Simulation summary

Within r2SCAN, Hg-1212 (Ba$_2$CaCu$_2$HgO$_6$) is found to have a magnetic moment of 0.00 μB per formula unit.